Simulation summary

Within HSE06, NaGe2VO6 [C2/c] is found to have a largest absolute integrated magnetization in any V atomic sphere of 1.52 Bohr magnetons.

Within HSE06, the (10-3) surface plane of NaInI4 [P21/c] (terminated by Na0.5I (out of NaInI4), with Na0.5InI3 (out of NaInI4) and NaInI4 beneath, from the bulk band edges) is found to have a surface electron affinity (EA) of 3.2 eV.

Within SevenNet-0+D3(BJ) (machine-learned potential), Li4BaAs2 [R-3m] is found to have a lowest zone-center optical phonon frequency (negative if imaginary) of 74.78 cm⁻¹.

Within r²SCAN with HSE06 band edges, Al_i in Al2O3 [Pna21] (in the growth that favours it most) (remark: further charges may be stable) is found to have a charge-state +3 formation energy (EF at the VB maximum) of -11.00 eV.

Within MACE-MPA-0 (machine-learned potential), SrAg2Zn [R3m] is found to have a second-order elastic constant C44 of 12.54 GPa, a VRH Poisson's ratio of 0.316, a polycrystalline longitudinal sound velocity of 2.927 km/s, a polycrystalline shear wave velocity of 1.520 km/s and a ΘD (elastic) of 173.1 K.

Within r²SCAN, YCu2Al5 [Immm] is found to have an EFG Vzz (Y) of 6.31 ×10²¹ V/m², an asymmetry parameter of the electric field gradient at Y of 0.20, an EFG Vzz (Cu) of -0.56 ×10²¹ V/m², an asymmetry parameter of the electric field gradient at Cu of 0.99, a Cu quadrupolar coupling constant CQ (absolute value) of 2.97 MHz and a max. NQR freq. (Cu) of 1.71 MHz.

Within r²SCAN, Sr2RuAgN [P4/mmm] is found to have a ħω_p of 4.40 eV, a square root of the mean-square Fermi velocity of 6.69 ×10⁵ m/s, an interconnect figure of merit ρλ of 17.6 ×10⁻¹⁶ Ω m², a lowest free-carrier plasma energy of 2.35 eV, a maximum plasma frequency of 6.86 eV and a ρ0λ along the best axis of 7.50 ×10⁻¹⁶ Ω m².

Within r²SCAN with HSE06 band edges, V_S in Sr3B2S6 [C2/c] (site 8f at 0.07 0.2 0.93, in the growth that favours it most) is found to have a defect formation enthalpy with the Fermi energy at midgap of 2.93 eV.

Fe2MnAl [F-43m] was studied in r²SCAN + SOC, where its Mn orbital magnetic moment (spin quantization axis along a) equals 0.009 Bohr magnetons and its Al orbital magnetic moment (spin quantization axis along a) equals 0.004 Bohr magnetons.

Within r²SCAN, the 193Ir Mössbauer spectrum of Ca8IrIn2 [C2/m] is found to have an Ir isomer shift relative to Ir metal of 1.76 mm/s.

Zr2CrAu [Fm-3m] was studied in PET-OMat-S (machine-learned potential), where its lowest zone-center optical phonon frequency (negative if imaginary) equals 112.0 cm⁻¹.

Within r²SCAN, Ni2CrS4 [Cm] is found to have a site magnetic moment (max.) of 2.53 Bohr magnetons, a μ_0M_s of 0.22 T and a magnitude of the spin polarization at the Fermi level of 57 %.